AlB2As3 (space group Imm2) by GGA-PBEsol → volume of the conventional unit cell 196.9 Å³, number of atoms in the cell 12, volume per atom 16.40 Å³
Au2HfAl (space group Fm-3m) by optB86b-vdW → volume of the conventional unit cell (Z = 4) 284.0 Å³
L12 CuAu₃ by MACE-MPA-0 (machine-learned potential) → volume of the conventional unit cell (4 atoms) 66.87 Å³
tetragonal HfNbRuZn (space group I4/mmm) by r²SCAN → volume of the conventional unit cell (16 atoms) 265.8 Å³